Formula & Symmetry & Functional & Remark & Result & lab value \\
\hline
rhombohedral CsTl2SbCl6 & No. 146 & r2SCAN+rVV10 & - & hull distance 81 meV per atom; cohesive energy Ec 2.97 eV/atom; ρ 4.30 g cm⁻³; energy of formation including the spin-orbit interaction -1.318 eV/atom & - \\
3R-molybdenum sulfoselenide & - & r2SCAN+rVV10 & - & hull distance 7 meV per atom; cohesive energy Ec 4.79 eV/atom; ρ 5.95 g cm⁻³ & - \\
trigonal KTlTcF6 & No. 163 & r2SCAN meta-GGA & - & hull distance 38 meV per atom; cohesive energy Ec 4.17 eV/atom; ρ 4.48 g cm⁻³; energy of formation including the spin-orbit interaction -2.538 eV/atom & - \\
rhombohedral BaPu(BO3)2 & No. 148 & r2SCAN meta-GGA & - & hull distance 57 meV per atom; cohesive energy Ec 6.52 eV/atom; ρ 5.78 g cm⁻³; energy of formation including the spin-orbit interaction -3.074 eV/atom & - \\
orthorhombic Dy3GaO6 & No. 36 & r2SCAN meta-GGA & 4f levels left out & hull distance 0.0 meV per atom; ρ 8.23 g cm⁻³ & - \\
α-tetraphosphorus trisulfide diiodide & - & r2SCAN+rVV10 & - & hull distance 0.0 meV per atom; cohesive energy Ec 3.08 eV/atom; ρ 3.02 g cm⁻³; energy of formation including the spin-orbit interaction -0.150 eV/atom & - \\
SrSF & C2/m & r2SCAN meta-GGA & - & hull distance 14 meV per atom; cohesive energy Ec 4.80 eV/atom; ρ 3.92 g cm⁻³ & - \\
MgMnV(PO4)2F2 & P-1 & r2SCAN+U & - & hull distance 50 meV per atom; ρ 3.34 g cm⁻³ & - \\
rhombohedral HgZrI2 & No. 160 & r2SCAN+rVV10 & - & hull distance 104 meV per atom; cohesive energy Ec 3.10 eV/atom; ρ 6.86 g cm⁻³; energy of formation including the spin-orbit interaction -0.660 eV/atom & - \\
monoclinic Pb8Zr5Ti3O24 & No. 6 & r2SCAN meta-GGA & - & hull distance 35 meV per atom; cohesive energy Ec 5.96 eV/atom; ρ 7.85 g cm⁻³; energy of formation including the spin-orbit interaction -2.571 eV/atom & - \\
Tl2SnO3 & Pnma & r2SCAN meta-GGA & - & hull distance 0.0 meV per atom; cohesive energy Ec 3.95 eV/atom; ρ 9.10 g cm⁻³; energy of formation including the spin-orbit interaction -1.245 eV/atom & - \\
NaBaCuF6 & P312 & r2SCAN meta-GGA & - & hull distance 36 meV per atom; cohesive energy Ec 4.21 eV/atom; ρ 3.93 g cm⁻³ & - \\
monoclinic SmYNBr3 & No. 12 & r2SCAN+rVV10 & 4f levels left out & hull distance 3 meV per atom; ρ 5.22 g cm⁻³ & - \\
monoclinic Ca5N2Se2 & No. 12 & r2SCAN meta-GGA & - & hull distance 102 meV per atom; cohesive energy Ec 4.27 eV/atom; ρ 3.27 g cm⁻³ & - \\
monoclinic C16H20BrN & No. 4 & r2SCAN+rVV10 & - & hull distance 151 meV per atom; cohesive energy Ec 4.72 eV/atom; ρ 1.50 g cm⁻³ & - \\
monoclinic Ba8Ag2In & No. 12 & r2SCAN meta-GGA & - & hull distance 83 meV per atom; cohesive energy Ec 2.36 eV/atom; ρ 4.63 g cm⁻³ & - \\
trigonal Li3LuAs2 & No. 164 & r2SCAN meta-GGA & - & hull distance 4 meV per atom; cohesive energy Ec 3.58 eV/atom; ρ 5.70 g cm⁻³ & - \\
iron(III) vanadate-II & - & r2SCAN+U & - & hull distance 4 meV per atom; ρ 3.96 g cm⁻³ & FeVO4 (P-1): density 3.68 g/cm³ \\
monoclinic RbK3Cd2Pb2 & No. 6 & r2SCAN meta-GGA & - & hull distance 3 meV per atom; cohesive energy Ec 1.65 eV/atom; ρ 4.38 g cm⁻³; energy of formation including the spin-orbit interaction -0.286 eV/atom & - \\
monoclinic RbBa2CeBr8 & No. 10 & r2SCAN+U & - & hull distance 80 meV per atom; ρ 3.68 g cm⁻³ & - \\
monoclinic Tl3In(AsO4)2 & No. 12 & r2SCAN meta-GGA & - & hull distance 16 meV per atom; cohesive energy Ec 4.00 eV/atom; ρ 7.33 g cm⁻³; energy of formation including the spin-orbit interaction -1.308 eV/atom & - \\
trigonal NaSrYH6 & No. 143 & r2SCAN meta-GGA & - & hull distance 0.0 meV per atom; cohesive energy Ec 2.94 eV/atom; ρ 3.03 g cm⁻³ & - \\
monoclinic SrAg2GaF8 & No. 10 & r2SCAN meta-GGA & - & hull distance 64 meV per atom; cohesive energy Ec 3.97 eV/atom; ρ 5.13 g cm⁻³ & - \\
orthorhombic Cd2OS & No. 36 & r2SCAN meta-GGA & - & hull distance 94 meV per atom; cohesive energy Ec 2.92 eV/atom; ρ 5.96 g cm⁻³ & - \\
tetragonal Fr2CrF5 & No. 123 & r2SCAN+U & - & hull distance 0.0 meV per atom; ρ 5.38 g cm⁻³; energy of formation including the spin-orbit interaction -3.070 eV/atom & - \\
Y3PS6 & Cmc21 & r2SCAN meta-GGA & - & hull distance 108 meV per atom; cohesive energy Ec 5.12 eV/atom; ρ 3.42 g cm⁻³ & - \\
Rb2HgI2Cl2 & P21/m & r2SCAN+rVV10 & - & hull distance 0.0 meV per atom; cohesive energy Ec 2.58 eV/atom; ρ 4.56 g cm⁻³; energy of formation including the spin-orbit interaction -1.446 eV/atom & - \\
tetragonal Cs2AuF6 & No. 139 & r2SCAN meta-GGA & - & hull distance 15 meV per atom; cohesive energy Ec 3.19 eV/atom; ρ 5.12 g cm⁻³; energy of formation including the spin-orbit interaction -2.089 eV/atom & - \\
orthorhombic rubidium phosphinate & No. 62 & r2SCAN meta-GGA & - & hull distance 37 meV per atom; cohesive energy Ec 3.85 eV/atom; ρ 2.61 g cm⁻³ & - \\
monoclinic RhNbO4 & No. 13 & r2SCAN meta-GGA & - & hull distance 32 meV per atom; cohesive energy Ec 5.92 eV/atom; ρ 6.53 g cm⁻³ & - \\
GdIrBr6 & C2 & r2SCAN+rVV10 & - & hull distance 50 meV per atom; cohesive energy Ec 3.80 eV/atom; ρ 5.81 g cm⁻³; energy of formation including the spin-orbit interaction -1.201 eV/atom & - \\
monoclinic NaUF5 & No. 14 & r2SCAN+U & - & hull distance 117 meV per atom; ρ 4.39 g cm⁻³ & NaUF5 (rhombohedral, R-3): density 5.81 g/cm³ (X-ray diffraction) \\